Al1 Ga2 O6 Rb3 [C2/m, #12] by DFT-r2SCAN -> volume of the unit cell (Z = 2) 306.5 Å³
Li2 O9 Ti4 [P-3c1, #165] by r2SCAN+rVV10 -> cell volume V 298.5 Å³, number of atoms in the cell 30